Simulation summary

With HSE06, we obtain for a defect pair of a magnesium dopant on an indium site and a nitrogen dopant on an oxygen site in c-indium sesquioxide (remark: the host may rearrange around Mg_In–N_O(+4); the host may rearrange around Mg_In(+1); N_O(+5) may not be converged) a binding energy (positive if they attract) (Fermi level at the host's own trapped hole's level) of 2.10 eV.
With r2SCAN + SOC, we obtain for p-type carriers in K3VO(CO3)(O2)2 (Cm) (remark: The holes are so heavy that they may hop rather than move in bands, which the calculation assumes) a Seebeck coefficient at 300 K (doping 1e+18 per cm³) of 786 μV/K, a Seebeck coefficient at 300 K (doping 1e+19 per cm³) of 587 μV/K, a Seebeck coefficient at 300 K (doping 1e+20 per cm³) of 388 μV/K and a Seebeck coefficient at 300 K (doping 1e+21 per cm³) of 184 μV/K.
With rVV10, we obtain for a 2D sheet of PbCdBr2I2 (C2/m) (4 layers) a cleavage energy of 0.3 J/m².
With HSE06, we obtain for Zr2Pd2InP (I-42d) a theoretical smallest direct gap of 0.726 eV.
With AM05, we obtain for Ti3Al5 (Pmmm) a density of states within about 0.2 eV of the Fermi level of 0.605 states/eV per atom.
With optPBE-vdW, we obtain for Y2RuZnC (P4/mmm) (+1% biaxial strain in the (100) plane) a volume of 20 Å³ per atom.
Calculations on VS3 (P2_1/m) with r2SCAN+rVV10 yield a mean phonon frequency (V) of 261 cm-1 and a mean phonon frequency (S) of 267 cm-1.
With r2SCAN, we obtain for ZnAl2Se3S (P1) a field gradient Vzz (Zn) of 0.90 ×10²¹ V/m², a field gradient's asymmetry (Zn) of 0.62, a quadrupole coupling size (Zn) of 2.65 MHz, a highest NQR line (Zn) of 0.747 MHz, a field gradient Vzz (S) of -8.15 ×10²¹ V/m² and a field gradient's asymmetry (S) of 0.19.